Calculated properties

crystal; symmetry; theory; permittivity at 633 nm (ε1); permittivity at 633 nm (ε2)
GaRh4Mg2Si; P4/mmm; DFT (r2SCAN); 0.38; 18
Pd12PtSb3; P4/mmm; DFT (r2SCAN); -5.1; 31
In4Au4Ba3; Immm; DFT (r2SCAN); -9.0; 11
InGa3Sn2; Cmmm; DFT (r2SCAN); -45; 22
Ba3Cu2Zn2As4; P-3m1; r²SCAN+rVV10; 15; 13
GaNi3La; Imma; DFT (r2SCAN); -9.0; 20
Ta5NbRu6; Immm; DFT (r2SCAN); 10; 30
YNiCu2; Cmcm; DFT (r2SCAN); -2.6; 20
SnPtSc2; P4/mmm; DFT (r2SCAN); -3.8; 17
Zr4InGe; P4/mcc; DFT (r2SCAN); 1.1; 18
Al2Pd8B; C2/m; DFT (r2SCAN); -5.2; 18
NiTi2Zr; Cmcm; DFT (r2SCAN); -0.82; 28
In4Au2Ca; Cmmm; DFT (r2SCAN); -25; 25
Zn9Pd2Sr; I41/amd; DFT (r2SCAN); -16; 18
Sn4RhNiSr2; Amm2; DFT (r2SCAN); 2.1; 11
La5Cu4Zn; P4/mmm; DFT (r2SCAN); -2.2; 17
SnAlTi4N2; P-6m2; DFT (r2SCAN); 4.8; 21
Ga6RhTi5; Immm; DFT (r2SCAN); -1.0; 20
GaIn8; I4/mmm; DFT (r2SCAN); -43; 17
La4SiBiSe2; P2/m; r²SCAN+rVV10; 6.4; 6.8
V7Si; I4/mmm; DFT (r2SCAN); 3.4; 18
Ga7PtLa2; P4mm; DFT (r2SCAN); -2.2; 27
Rh3W2B5; Imm2; DFT (r2SCAN); 2.3; 26
CoTaTi2; P4/mmm; DFT (r2SCAN); -0.39; 24